formula	space group	system	functional	result
monoclinic Al4AgMg	C2/m	(001) plane strained biaxially by +2.4%, remaining dimensions unchanged	HSE06	lowest optical phonon at the zone centre (negative if imaginary) 62.74 cm⁻¹
HfCo3B	Pm-3m	-	r2SCAN	lowest optical phonon at the zone centre (negative if imaginary) 129.3 cm⁻¹
CaTlO6Cl	P312	-	r2SCAN+D3(BJ)-ATM	lowest optical phonon at the zone centre (negative if imaginary) -55.51 cm⁻¹; mean electronic relative permittivity 4.046; long-wavelength refractive index (mean over directions) 2.011
monoclinic Cd2Pb2S3Te	Cm	under uniaxial strain of +1.6% in the [010] direction, other dimensions fixed	HSE06	lowest optical phonon at the zone centre (negative if imaginary) -58.92 cm⁻¹